Calculated properties

r²SCAN+D3(BJ)-ATM predicts that tetragonal Sc3BiTe2(110) in I4/mmm, tetragonal (thickness t = 8.8 Å) has an E_surf of 0.54 J m⁻².
DFT-r2SCAN gives CrB-type TaB(010) (B termination above Ta) an E_surf of 3.39 J m⁻².
DFT-r2SCAN gives rhombohedral Ga4AlAs3Sb2(11-20) in R3m, rhombohedral (thickness t = 4.1 Å) an E_surf of 0.48 J m⁻².
r²SCAN+rVV10 gives the (001) surface of Na7Ge3Se7 in P-1 an E_surf of 0.29 J m⁻².
r²SCAN+rVV10 predicts that rhombohedral NOF3(01-12) in R3m, rhombohedral has an E_surf of 0.07 J m⁻².
DFT-PBEsol gives tetragonal SrCoSi(100) in P4/nmm, tetragonal (thickness t = 7.7 Å) an E_surf of 1.21 J m⁻².
DFT-r2SCAN gives tetragonal Zr4GeP(001) in P4/mcc, tetragonal (a half layer of GeP termination above 4 Zr) an E_surf of 1.93 J m⁻².
DFT-r2SCAN predicts that monoclinic Sc6SiTe5(010) in C2/m, monoclinic (Te termination above Te and 2 Sc) has an E_surf of 0.62 J m⁻².
DFT-r2SCAN predicts that cubic TaMoRe2(110) in Fm-3m, cubic has an E_surf of 2.99 J m⁻².
DFT-HSE06 predicts that hexagonal La2RuCo3(10-10) in P63/mmc, hexagonal (thickness t = 13.3 Å) (remark: doubtful: it includes the strain energy of another functional's geometry) has an E_surf of -1.71 J m⁻².
DFT-r2SCAN gives the (100) surface of ScSnTaO6 in P42nm (ending in 3 O over ScSnTa) an E_surf of 1.32 J m⁻².
DFT-r2SCAN predicts that rhombohedral Li3AlH6(21-34) in R-3, rhombohedral (Li2H3 termination above Li2Al2H6) has an E_surf of 0.53 J m⁻².
DFT-r2SCAN gives the (11-20) surface of LaPtAs in P-6m2 (6.5 Å film) an E_surf of 1.21 J m⁻².
r²SCAN+rVV10 predicts that the (311) surface of Cs2PbBr6 in Fm-3m (remark: may be polar) has an E_surf of 0.27 J m⁻².
DFT-r2SCAN predicts that tetragonal Y2ZrAs3(110) in I4/mmm, tetragonal (thickness t = 5.6 Å) has an E_surf of 0.72 J m⁻².
DFT-r2SCAN predicts that the (101) surface of HfIr in Cmcm has an E_surf of 2.08 J m⁻².